Calculated properties

1. UPb₂S₄ (Pbam, orthorhombic): r2SCAN+rVV10 other spins edge below the valence band top 0.83 eV, other spins edge above the conduction band bottom 0.32 eV
2. VPuKO₅ (C2/c, monoclinic): r2SCAN+U other spins edge below the valence band top 1.29 eV, other spins edge above the conduction band bottom 0.92 eV
3. CH₆O₈P₂Pu (P2₁/c, monoclinic): r2SCAN+rVV10 other spins edge below the valence band top 0.62 eV, other spins edge above the conduction band bottom 0.95 eV
4. Np₃HgTl₂O₁₂ (C2/m, monoclinic): DFT (r2SCAN) other spins edge below the valence band top 0.36 eV, other spins edge above the conduction band bottom 0.01 eV